First-principles data

crystal, method, remark, result, measured
hexagonal NbB2(10-11)/hexagonal Al5C3N(0001) junction, r2SCAN+rVV10, this method failed a lab check: work of separation, separation work 1.50 J/m2, -
trigonal TiSe2(0001)/orthorhombic LaYO3(110) junction, r2SCAN+rVV10, this method failed a lab check: work of separation, separation work 0.362 J/m2, -
hexagonal K3Bi(10-10)/cubic CdSe(110) junction, r2SCAN+rVV10, -, separation work 0.52 J/m2; minimum atom–atom distance between film and substrate 2.92 Å, -
cubic ScAl3(110)/B27-TiB(101) junction, r2SCAN+rVV10, -, separation work 3.50 J/m2; minimum atom–atom distance between film and substrate 2.16 Å; ΔΦ (ScAl3 relative to TiB) 0.86 eV, -
"rock-salt InTe(100)/tetragonal ZrO2(100) junction, fit 3", r2SCAN+rVV10, this method failed a lab check: work of separation, separation work 0.609 J/m2, -
monoclinic Ni3Sn4(001)/orthorhombic MoO3(100) junction, r2SCAN+rVV10, this method failed a lab check: work of separation, separation work 0.90 J/m2, -
"tetragonal Bi2O2Te(101)/hexagonal WSe2(0001) junction, fit 2", r2SCAN+rVV10, -, separation work 0.346 J/m2; minimum atom–atom distance between film and substrate 3.29 Å; interface dipole -0.544 eV, -
P42/mnm SnO2(100) on P63/mmc AgAlO2(11-20), r2SCAN+rVV10, -, separation work 1.25 J/m2; minimum atom–atom distance between film and substrate 1.80 Å; interface dipole 1.33 eV, -
cubic RuAl(110)/cubic La2O3(110) junction, r2SCAN+rVV10, this method failed a lab check: work of separation, separation work 1.41 J/m2, -
Rh(111) on BeAl2O4(100) (olivine structure), r2SCAN+rVV10, this method failed a lab check: a work of adhesion's change between two substrates, ideal work of separation (W_sep) 1.69 J/m2; work of adhesion (capped at twice the metal surface energy) 1.69 J/m2; equilibrium wetting angle θeq 112 °, -
L21 Co2FeAl(111)/trigonal La2O2S(0001) junction, r2SCAN+rVV10, this method failed a lab check: work of separation, separation work 2.33 J/m2, -
trigonal MgCl2(0001)/hexagonal WSe2(0001) junction, r2SCAN+rVV10, -, separation work 0.21 J/m2; minimum atom–atom distance between film and substrate 3.52 Å; interface dipole -0.04 eV, -
tetragonal MnGa(001)/cubic NiMnSb(100) junction, r2SCAN+rVV10, -, separation work 3.24 J/m2; minimum atom–atom distance between film and substrate 2.30 Å, -
eulytite-type Bi4Ge3O12(110)/rock-salt MgO(100) junction, r2SCAN+rVV10, -, separation work 0.830 J/m2; minimum atom–atom distance between film and substrate 1.84 Å; interface dipole 1.02 eV, -
cubic ZnSe(100)/orthorhombic ZnSb(100) junction, r2SCAN+rVV10, -, separation work 1.12 J/m2; minimum atom–atom distance between film and substrate 2.45 Å; interface dipole 1.12 eV, -
Pm-3m NdCd(110) on P-4m2 InGaSb2(100) [zincblende (110)], r2SCAN+rVV10, this method failed a lab check: work of separation, separation work 1.51 J/m2, -
C2/c LiTa3O8(110) on F-43m InP(110), r2SCAN+rVV10, -, separation work 0.437 J/m2; minimum atom–atom distance between film and substrate 2.32 Å; interface dipole -1.33 eV, -
orthorhombic TiSi(110)/monoclinic Al2Ge2O7(100) junction, r2SCAN+rVV10, this method failed a lab check: work of separation, separation work 1.52 J/m2, -
hexagonal SrPd5(10-10)/rhombohedral KHoS2(10-14) junction, r2SCAN+rVV10, this method failed a lab check: work of separation, separation work 1.27 J/m2, -
MgO(001) covered by Pd(111), r2SCAN+rVV10, this method failed a lab check: a work of adhesion's change between two substrates, ideal work of separation (W_sep) 1.03 J/m2; work of adhesion (capped at twice the metal surface energy) 1.03 J/m2; equilibrium wetting angle θeq 117 °, "Pd on MgO: work of adhesion 1.11 J/m² ((100) face, solid metal particles, ultrahigh vacuum, HRTEM particle shape)"
fcc Al(100)/hexagonal LaZn5(10-10) junction, r2SCAN+rVV10, -, separation work 2.36 J/m2; minimum atom–atom distance between film and substrate 2.45 Å; ΔΦ (Al relative to LaZn5) 0.21 eV, -
zinc-blende AlSb(110)/monoclinic SrBi2O4(100) junction, r2SCAN+rVV10, -, separation work 0.83 J/m2; minimum atom–atom distance between film and substrate 1.79 Å; interface dipole 3.02 eV, -
fcc Rh(111)/fcc Pd(111) junction, r2SCAN+rVV10, -, separation work 4.47 J/m2; minimum atom–atom distance between film and substrate 2.71 Å; ΔΦ (Rh relative to Pd) -0.15 eV, -
hexagonal Sc5Ge3(0001)/hexagonal AlN(10-10) junction, r2SCAN+rVV10, this method failed a lab check: work of separation, separation work 2.23 J/m2, -